monoclinic fergusonite LuNbO4, electrons by r2SCAN+SOC → absolute Seebeck coefficient S(T = 600 K) at doping level N = 1e+18 cm⁻³ -794 uV/K, absolute Seebeck coefficient S(T = 600 K) at doping level N = 1e+19 cm⁻³ -596 uV/K, absolute Seebeck coefficient S(T = 600 K) at doping level N = 1e+20 cm⁻³ -399 uV/K, absolute Seebeck coefficient S(T = 600 K) at doping level N = 1e+21 cm⁻³ -210 uV/K